DFT results

According to r²SCAN+rVV10 shifted to the HSE06 gap, ordered LaSe₁.₇₅S₀.₂₅ in #1 has a static refractive index n(0) of 3.28, a high-frequency dielectric constant of 10.7, a 589 nm refractive index of 3.98, a Δn(λ → ∞) of 0.873, a birefringence (λ = 589 nm) of 1.588 and a direct optical absorption onset E_onset at 1 μm⁻¹ of 1.72 eV.
At the r²SCAN+rVV10 shifted to the HSE06 gap level, SiAs2 in Pnma shows a static refractive index n(0) of 3.32, a high-frequency dielectric constant of 11.0, a 589 nm refractive index of 3.71, a Δn(λ → ∞) of 0.235, a birefringence (λ = 589 nm) of 0.524 and a direct optical absorption onset E_onset at 1 μm⁻¹ of 1.29 eV.